Task: estimate the r²SCAN result for tetragonal intermetallic Sc4Pt5Cu (space group No. 123).
Answer: second-order elastic constant C11 209 GPa, second-order elastic constant C12 156 GPa, second-order elastic constant C13 110 GPa, second-order elastic constant C33 268 GPa, second-order elastic constant C44 58.8 GPa and second-order elastic constant C66 79.4 GPa

Task: estimate the r2SCAN+D3(BJ) result for triclinic AsTeS2 (space group No. 1).
Answer: lowest ω_opt(Γ) (< 0 if imaginary) 42.20 1/cm